Computed values

We ran r2SCAN+rVV10 on SrMgSn₂Se₄ (P2/m) and found that its bulk modulus is 54 GPa.
We ran DFT (r2SCAN) on VPd₁₅Sn₄ (P4/mmm) and found that its bulk modulus is 169 GPa.